First-principles data

Crystal	Symmetry	Method	Result
tungsten aluminum fluoride WAlF6	Fm-3m, no. 225	r²SCAN	unit-cell volume (Z = 4) 455.9 Å³
O1-nickel dioxide	P-3m1, no. 164	LDA	volume of the unit cell (Z = 1) 27.20 Å³; volume per atom 9.066 Å³
Sn2Ge2S2TeSe	Pm, no. 6	vdW-DF3-opt1	volume of the conventional unit cell (8 atoms) 197.1 Å³
lithium gallium molybdenum oxide LiGaMo2O8	P-1, no. 2	PET-MAD-S 1.6 (machine-learned potential)	unit cell volume 310.9 Å³; number of formula units Z 2
Ca-Cu compound Ca2Cu3	Immm, no. 71	PET-OMat-S (machine-learned potential)	volume of the conventional unit cell 201.3 Å³; number of formula units Z 2; volume per atom 20.13 Å³
samarium bismuth molybdenum oxide SmBiMoO5	P4/mmm, no. 123	r2SCAN+rVV10	cell volume (16 atoms) 261.8 Å³
Pt3Ni3Ge2Si	Pm	GGA-PBE	conventional cell volume (Z = 1) 125.3 Å³
Co4SbAs3S4	P1, no. 1	LDA	volume of the unit cell (Z = 1) 170.1 Å³